First-principles data

## Na3Fe2PdO6 (C2/m)
r2SCAN+U results
magnetic moment: 0.00 μB per formula unit

## PdBaGe2 (Pmmn)
r2SCAN+rVV10 results
total magnetic moment: 0.00 μB per formula unit

## ScZrCoZn (P4mm)
DFT (LDA) results
total magnetic moment: 0.00 μB per formula unit

## Be4Si2O7Cl2 (Cmc21)
DFT-HSE06 results
magnetic moment per formula unit: 0.00 μB